Calculated properties

* Sc2ZrO5 [Cc]: r²SCAN cell volume V (Z = 4) 397.8 Å³, volume per atom 12.43 Å³
* monoclinic Bi3SbS6 [Cm]: r²SCAN+D4 cell volume V (20 atoms) 536.0 Å³, volume per atom 26.80 Å³
* orthorhombic Ba2Ga [Pnma]: r²SCAN+rVV10 cell volume V 468.2 Å³, number of formula units Z 4, volume per atom 39.02 Å³
* rhombohedral Ca2Mn2AsCl5 [R-3m]: r²SCAN+U+rVV10 cell volume V (hexagonal axes) 1489 Å³, number of atoms in the cell 60, volume per atom 24.81 Å³
* ZrSi [Cmmm]: LAK cell volume V 75.00 Å³, number of atoms in the cell 4, volume per atom 18.75 Å³
* tetragonal WNb2Mo5 [I4/mmm]: GGA-PBEsol cell volume V (16 atoms) 253.6 Å³
* rhombohedral TbFe3(BO3)4 [R32]: r²SCAN+U cell volume V (hexagonal axes, Z = 3) 600.0 Å³
* tetragonal SrLaSi4 [I-4m2]: GGA-PBEsol cell volume V (12 atoms) 259.1 Å³
* orthorhombic SrCaZnTe3 [Cmcm]: PET-OMAD-S (machine-learned potential) cell volume V 730.7 Å³, number of atoms in the cell 24, volume per atom 30.45 Å³
* Au3CuAg2 [C2/m]: PET-MAD-S 1.6 (machine-learned potential) cell volume V 199.3 Å³, number of formula units Z 2
* MnAl2Ge [Cmcm]: GGA-PBEsol cell volume V 229.6 Å³, number of formula units Z 4, volume per atom 14.35 Å³
* trigonal In2SeS [P3m1]: MACE-MPA-0+D3(BJ) (machine-learned potential) cell volume V 458.8 Å³, number of formula units Z 4, volume per atom 28.67 Å³